Computed values

According to r²SCAN, Zr₃PbO in Cmcm has a calculated E_g of 0.00 eV. At the r²SCAN+U level, LiCuZnCrO₄ in P2/m shows a shear modulus μ of 69 GPa and an elastic modulus (E) of 180 GPa.